At the BEEF-vdW level, TaNbRu6 in P4/mmm shows a conventional cell volume of 119.2 Å³ and a number of formula units Z of 1.
At the r2SCAN meta-GGA level, ZnScGaTiO6 in P2_1/m, no. 11 shows a conventional cell volume of 229.2 Å³ and a number of formula units Z of 2.
At the rev-vdW-DF2 level, SiSeCl2 in C2/m, no. 12 shows a volume of the conventional unit cell of 370.2 Å³ and a number of atoms in the cell of 16.
At the GGA-PBEsol level, Li5NCl2 in R-3m, no. 166 shows a cell volume V (hexagonal axes, 24 atoms) of 319.4 Å³ and a volume per atom of 13.31 Å³.
At the HSE06 hybrid DFT level, Ca2Li3Ga in Cm, no. 8 shows a volume of the conventional unit cell of 302.1 Å³, a number of formula units Z of 2 and a volume per atom of 25.18 Å³.
At the r2SCAN meta-GGA level, BaPtAs in P6_3/mmc, no. 194 shows a cell volume (6 atoms) of 156.2 Å³ and a volume per atom of 26.04 Å³.
At the MACE-MPA-0 (machine-learned potential) level, calcite-type MgCO3 shows a conventional cell volume (hexagonal axes, 30 atoms) of 289.9 Å³.
According to r2SCAN meta-GGA, CoScO3 perovskite has a unit cell volume of 184.4 Å³ and a number of formula units Z of 4.
At the r2SCAN meta-GGA level, ZrAuIn in P6_3/mmc, no. 194 shows a unit-cell volume (Z = 2) of 120.9 Å³ and a volume per atom of 20.15 Å³.
At the HSE06 hybrid DFT level, BaAl4O7 in C2/c, no. 15 shows a unit cell volume of 663.6 Å³ and a number of formula units Z of 4.
According to GGA-PBEsol, KHSe in R3m, no. 160 has a unit-cell volume (hexagonal axes, 9 atoms) of 220.7 Å³.
According to DFT-LDA, Ag2TiSeTe2 in Cmc2_1, no. 36 has a unit cell volume of 649.8 Å³ and a number of atoms in the cell of 24.
At the SG4 level, Pb2CdS3 in Immm, no. 71 shows a unit-cell volume (12 atoms) of 282.7 Å³.
At the r2SCAN meta-GGA level, SrZnAsP in Imm2, no. 44 shows a cell volume of 351.8 Å³, a number of formula units Z of 4 and a volume per atom of 21.99 Å³.
At the PET-OMAD-S (machine-learned potential) level, SrLuAgSe3 in Cmcm shows a cell volume of 579.6 Å³ and a number of formula units Z of 4.
At the MACE-MPA-0 (machine-learned potential) level, CdBiO2Br in P2_1/m, no. 11 shows a cell volume of 217.5 Å³ and a number of atoms in the cell of 10.
According to GGA-PBEsol, CoRhAs2 in P2_1/m, no. 11 has a unit-cell volume of 112.9 Å³ and a number of formula units Z of 2.
According to r2SCAN meta-GGA, Au4GaGe in P4/mmm, no. 123 has a unit cell volume (Z = 1) of 114.2 Å³.
At the rev-vdW-DF2 level, TiSn15H64 in P1 shows a conventional cell volume of 1246 Å³, a number of formula units Z of 1 and a volume per atom of 15.57 Å³.
According to GGA-PBEsol, Zr2N2Se in P-3m1 has a cell volume V of 74.93 Å³ and a number of formula units Z of 1.
According to r2SCAN meta-GGA, LaMgPt in P-62m, no. 189 has a cell volume (9 atoms) of 211.8 Å³.
At the r2SCAN meta-GGA level, BaLaAu2 in P2_1/m, no. 11 shows a unit-cell volume of 240.8 Å³, a number of atoms in the cell of 8 and a volume per atom of 30.10 Å³.
At the HSE06 hybrid DFT level, LuTeCl in P4/nmm shows a cell volume of 146.2 Å³, a number of atoms in the cell of 6 and a volume per atom of 24.37 Å³.
At the GGA-PBE level, SnSi2CGe2 in Cm, no. 8 shows a unit cell volume (Z = 2) of 231.5 Å³ and a volume per atom of 19.29 Å³.